Calculated properties

Be1 Cr1 O7 P2 [P21, no. 4] by r2SCAN+U -> unit cell volume (Z = 2) 260.5 Å³
cubic perovskite thallium manganese fluoride by r2SCAN+U -> cell volume 76.30 Å³, number of atoms in the cell 5
HfSi [Fm-3m] by r2SCAN meta-GGA -> conventional cell volume (8 atoms) 152.4 Å³, volume per atom 19.05 Å³
Cd1 F6 Pb2 [I4/mmm, no. 139] by SevenNet-0 (machine-learned potential) -> volume of the conventional unit cell (Z = 2) 290.4 Å³, volume per atom 16.14 Å³
Sn2Si3 [R-3m] by DFT (PBE) -> unit cell volume (hexagonal axes) 787.8 Å³, number of atoms in the cell 30
copper(I) telluride (Cu2Te) [Fm-3m, no. 225] by DFT-LDA -> unit-cell volume (12 atoms) 220.1 Å³, volume per atom 18.34 Å³
PHF4 [Cmcm] by r2SCAN+D4 -> cell volume V (24 atoms) 292.3 Å³, volume per atom 12.18 Å³
Ca1 Ge2 Pt1 Ru1 [I-4m2, no. 119] by r2SCAN meta-GGA -> unit cell volume 181.5 Å³, number of atoms in the cell 10, volume per atom 18.15 Å³
Bi1 In1 Sn2 [Pmmn, no. 59] by r2SCAN+rVV10 -> unit-cell volume 225.1 Å³, number of formula units Z 2
Ga5P2Sb3 [I-4m2] by DFT-LDA -> unit cell volume 486.9 Å³, number of formula units Z 2
potassium peroxide (K2O2) [Immm, no. 71] by r2SCAN+rVV10 -> cell volume (8 atoms) 148.2 Å³
Al1 B1 N2 [R3m, no. 160] by PET-OMat-S (machine-learned potential) -> volume of the conventional unit cell (hexagonal axes) 198.8 Å³, number of formula units Z 6
BaMoO4 [I41/amd] by r2SCAN meta-GGA -> cell volume V (Z = 4) 459.1 Å³
Ba1 Ge1 H1 Sc1 [P-6m2, no. 187] by DFT (PBE) -> volume of the unit cell 92.27 Å³, number of atoms in the cell 4
HgTe [F-43m] by PET-OMat-S (machine-learned potential) -> volume of the unit cell 296.6 Å³, number of atoms in the cell 8, volume per atom 37.07 Å³
GeSe [Pnnm] by r2SCAN+rVV10 -> cell volume (8 atoms) 192.9 Å³, volume per atom 24.11 Å³
Co11Si5 [Pm-3m] by r2SCAN+rVV10 -> conventional cell volume (Z = 1) 167.8 Å³
I1 Nb1 Sb1 [P3m1, no. 156] by PBE+D3(BJ) -> conventional cell volume (3 atoms) 75.95 Å³
iron monoantimonide (FeSb) [Cmcm, no. 63] by r2SCAN meta-GGA -> cell volume V 147.7 Å³, number of formula units Z 4
F6 Ga1 Nb1 [Fm-3m, no. 225] by vdW-DF -> unit cell volume 746.6 Å³, number of atoms in the cell 32
Cu4 Fe3 Ga1 S8 [C2, no. 5] by r2SCAN meta-GGA (remark: not the ground state) -> unit cell volume (32 atoms) 587.1 Å³
carbon (C) [I4/mmm, no. 139] by rVV10 -> cell volume 30.01 Å³, number of atoms in the cell 4, volume per atom 7.503 Å³
Al3 In1 P3 Sb1 [Pmm2, no. 25] by r2SCAN+rVV10 -> cell volume V 188.9 Å³, number of atoms in the cell 8, volume per atom 23.61 Å³
Nb1 O6 Ti1 Y1 [Pna21, no. 33] by r2SCAN meta-GGA -> unit cell volume (36 atoms) 421.2 Å³
cubic magnesium silicide by r2SCAN meta-GGA -> volume of the unit cell 253.4 Å³, number of formula units Z 4
Cm2Br5 [P21/m] by r2SCAN+rVV10 -> cell volume V 419.4 Å³, number of atoms in the cell 14
ZrTiAs [I4/mmm] by r2SCAN meta-GGA -> unit cell volume 212.4 Å³, number of atoms in the cell 12
C1 N1 Na1 O1 [R3m, no. 160] by MACE-MPA-0 (machine-learned potential) -> unit cell volume (hexagonal axes) 180.6 Å³, number of atoms in the cell 12
iridium disulfide (IrS2) [Pnma, no. 62] by optB86b-vdW -> unit-cell volume (24 atoms) 404.6 Å³
Hf4Zn3In [Pmmm] by r2SCAN meta-GGA -> volume of the unit cell (Z = 1) 149.4 Å³
NbRh [P2/m] by HSE06 hybrid DFT -> cell volume V 92.91 Å³, number of formula units Z 3
Br6 Pu1 Ra1 [R-3, no. 148] by r2SCAN+rVV10 -> volume of the conventional unit cell (hexagonal axes) 907.4 Å³, number of atoms in the cell 24